First-principles data

- ZrReCo [Amm2]: DFT (PBE) largest on-site spin moment 0.000 μ_B
- BaSrNiWO6 [F-43m], +1.6% strain applied along the [001] axis: DFT (r2SCAN) largest on-site spin moment 1.697 μ_B, E(ε) − E(0) 1.618 meV atom⁻¹, stress along the uniaxial loading direction (positive for tension) 2.636 GPa